Simulation summary

1. cubic BaF2 (space group Fm-3m): DFT (r2SCAN) unit cell volume (Z = 4) 236.8 Å³, volume per atom 19.73 Å³
2. GaAl5P5Sb (space group P3m1): DFT-LDA volume of the conventional unit cell (12 atoms) 254.1 Å³
3. Sc$_{2}$ZnS$_{4}$ (space group Fd$\bar{3}$m, #227): r2SCAN0 cell volume V 1153 Å³, number of formula units Z 8, volume per atom 20.59 Å³
4. Lu3Sc3P2As3Sb (space group Cm): PET-MAD-S 1.6 (machine-learned potential) unit cell volume 523.4 Å³, number of atoms in the cell 24